First-principles data

formula & symmetry & method & refractive index at 589 nm (E ⊥ c) & index of refraction along c at a wavelength of 589 nm \\
\hline
RbTlB2H8 & #166 & r²SCAN shifted to the HSE06 gap & 1.73 & 1.72 \\